Simulation summary

With r2SCAN, we obtain for lanthanum yttrium copper silicide (LaYCuSi3) [Fmmm] an orbital-resolved DOS at EF for La 5d (eV⁻¹ per La atom) of 0.61, an orbital-resolved DOS at EF for La 4f (eV⁻¹ per La atom) of 0.051, an orbital-resolved DOS at EF for Y 4d (eV⁻¹ per Y atom) of 0.55, an orbital-resolved DOS at EF for Cu 3d (eV⁻¹ per Cu atom) of 0.066 and an orbital-resolved DOS at EF for Si 3p (eV⁻¹ per Si atom) of 0.095.